Computed values

When Zr3Ir (I-42m) is calculated with r2SCAN, the unscreened free-carrier plasma energy ħω_p is 2.01 eV, the lowest of the three principal unscreened plasma energies is 1.91 eV, the plasmonic FOM (−Re ε/Im ε) at 633 nm is 0.19, the absorptance averaged over the solar spectrum in the opaque limit is 38 %, the luminous transmittance of a 10 nm thick film is 21 % and the average interband ε₂ between 800 and 2500 nm is 57.

We ran r2SCAN on Sc$_{2}$TaFe (Imm2) and found that its B$_{0}$ is 91 GPa.

When Pd2InGa (P4/mmm) is calculated with HSE06, the lowest zone-centre optic mode frequency (negative when imaginary) is 72.91 cm⁻¹.

When Immm V3B4(001) on F-43m AlSb(110) is calculated with r2SCAN+rVV10, the smallest cross-interface atomic separation is 2.28 angstrom and the interfacial dipole shift is -0.52 eV.

We ran r2SCAN+SOC on Rh$_{2}$MnSi (P4/mmm) and found that its magnetic anisotropy constant K is 0.58 MJ/m³ and its E$_{MCA}$ is 0.19 meV per magnetic atom.

When Tb$_{2}$RuB$_{6}$ (Pbam) is calculated with r2SCAN, the ħω_p is 1.61 eV, the RMS Fermi velocity is 3.54 ×10⁵ m/s, the resistivity–mean free path product (ρλ) is 73.1 ×10⁻¹⁶ Ω m², the minimum plasma frequency is 1.19 eV, the largest principal plasma frequency is 1.80 eV and the electrical resistivity times electron mean free path (ρ·λ) for transport along the best axis is 60.3 ×10⁻¹⁶ Ω m².

We ran r2SCAN with HSE06 band edges on $\mathrm{Pr_{La}}$ in La(CN$_{2}$)Cl (P2$_{1}$/m) (host decomposition products as atomic reservoirs) (remark: further charges may be stable) and found that its E$_{form}$ (E$_{F}$ at midgap) is 0.02 eV.

When Li$_{3}$MgGe (Cmcm) is calculated with r2SCAN+rVV10, the cell volume per atom is 16.7 Å³/atom.